We ran r2SCAN+rVV10 on ScGa2CrSe6 (space group Cm) (remark: the magnetic order is undecided) and found that its total spin moment is 3.0 μB/formula unit.
When Fe2CoPd2Ni (space group P4mm) is calculated with PBEsol (remark: another spin order may be lower), the net moment is 8.83 μB/formula unit.